Formula  Space group  Method  Remark  Result
CeNa2CsCl6  R3  PBEsol  another spin order may be lower  net magnetic moment 1.0 μB per formula unit
Co3NiS4  R-3m  r²SCAN+rVV10  -  net magnetic moment 0.00 μB/formula unit
CrCoB2O6  C2/c  r²SCAN+U  -  magnetic moment 0.00 μB/formula unit
Fe7C3  Pnma  vdW-DF2  -  net magnetic moment 12.41 μB per formula unit
NiCaLiH6  F-43m  r²SCAN  -  total magnetic moment 0.00 μB/formula unit
Cr3K2S4  Cm  r²SCAN  the magnetic order is undecided  total magnetic moment 0.00 μB per formula unit
Pd4Lu5Si6  Immm  r²SCAN  -  total spin moment 0.00 μB per formula unit
Na2WO4  P63/mmc  r²SCANh  -  total magnetic moment 0.00 μB/formula unit